Simulation summary

Calculations on TbZnSn2 in P4/nmm with r2SCAN meta-GGA (remark: 4f levels left out) yield a calculated bandgap of 0.00 eV.
Calculations on RbBa2CrBr8 in P2/m, #10 with r2SCAN+U+rVV10 yield a closest Cr–Br contact distance of 2.51 Å, a closest Ba–Br contact distance of 3.10 Å and a closest Rb–Br contact distance of 3.67 Å.
Calculations on Cs2TaBr4F2 in C2/m, #12 with r2SCAN+rVV10 yield a Ta-projected spin moment magnitude from a calculation with spin-orbit coupling of 0.32 μB.
With r2SCAN meta-GGA, we obtain for RaMoN3 in C2/m, #12 an effective mass of holes at 6° to the bc-plane normal of 2.0 m₀, a m_h* (∥ b) of 2.2 m₀ and a hole effective mass at 6° from the c axis of 3.1 m₀.
Calculations on Nb4P3 in Cmcm, #63 with r2SCAN meta-GGA yield a closest Nb–P contact distance of 2.46 Å.
Calculations on Na2Cu5Si4O14 in P-1 (temperature: 300, mass of: Na, mass: 133.0) with Boltzmann equation in r2SCAN+U, with Na's mass set to 133 (remark: without scattering by spins) yield an orientation-averaged phonon thermal conductivity at room temperature from the Boltzmann transport equation using r²SCAN+U and a modified mass for one element of 3.49 W m⁻¹ K⁻¹, a largest principal value of the r2SCAN+U BTE lattice thermal conductivity tensor at room temperature after mass substitution on one element of 4.84 W m⁻¹ K⁻¹, a κ_lat along the lowest-conductivity axis (T = 300 K, BTE, r²SCAN+U, mass of one atomic species changed) of 1.43 W m⁻¹ K⁻¹, a lattice thermal conductivity anisotropy ratio κ_max/κ_min at room temperature (BTE, r2SCAN+U, one element's mass changed) of 3.39, an average isotopically pure lattice thermal conductivity at room temperature (BTE, r2SCAN+U, atomic mass of one element modified) of 3.50 W m⁻¹ K⁻¹ and an a-axis phonon thermal conductivity κ_ph at room temperature (Boltzmann transport, r2SCAN with Hubbard U, one element's mass artificially changed) of 3.01 W m⁻¹ K⁻¹.
Calculations on HfIrCu in Cmcm, #63 (-0.75% (010) biaxial strain) with r2SCAN meta-GGA yield an electronic density of states near the Fermi level (within about 0.2 eV) of 0.532 states/eV per atom, a strain energy E_s of 1.568 meV per atom and an average in-plane stress (tensile positive) of -2.164 GPa.
Calculations on NaInSn2 in P212121, #19 with HSE06 hybrid DFT yield a calculated bandgap of 0.56 eV.